Computed values

Calculations on TiPtSe4 (space group P-3m1, #164) with GFN1-xTB (tight binding) (remark: doubtful: it relaxed to a cell whose proportions differ from the given one's by over 8%) yield a cell volume V of 226.8 Å³, a number of formula units Z of 2 and a volume per atom of 18.90 Å³.

With vdW-DF-cx, we obtain for AuCuInGaTe4 (space group I-4, #82) a unit cell volume of 493.2 Å³ and a number of atoms in the cell of 16.

With r2SCAN, we obtain for ScInN2 (space group Pmm2, #25) a unit cell volume of 145.2 Å³ and a number of atoms in the cell of 12.

With HSE06, we obtain for AuCuO (space group P21/m, #11) a cell volume (12 atoms) of 184.6 Å³.

Calculations on L12-ordered Fe3Pd with EAM (force field) yield a unit cell volume of 50.71 Å³ and a number of atoms in the cell of 4.

With TM, we obtain for Hf2N (space group I41/amd, #141) a unit-cell volume (12 atoms) of 183.9 Å³.

With r2SCAN+U, we obtain for FeAl3O6 (space group R32, #155) a volume of the conventional unit cell (hexagonal axes, 120 atoms) of 1070 Å³.

With r2SCAN+D4, we obtain for rock salt YS (space group Fm-3m, #225) a unit cell volume of 167.2 Å³ and a number of formula units Z of 4.

Calculations on corundum-type Mg4Nb2O9 with PBE yield a cell volume of 332.1 Å³, a number of formula units Z of 2 and a volume per atom of 11.07 Å³.

Calculations on LuAlO3 (space group R32, #155) with PET-OMAD-S (machine-learned potential) yield a cell volume (hexagonal axes, 30 atoms) of 328.3 Å³.

With PBE, we obtain for GeSb2Te4 (space group I-4m2) a unit cell volume (14 atoms) of 462.3 Å³.

Calculations on Sc2CdIn (space group Fm-3m, #225) with r2SCAN+SOC yield a cell volume of 352.3 Å³ and a number of atoms in the cell of 16.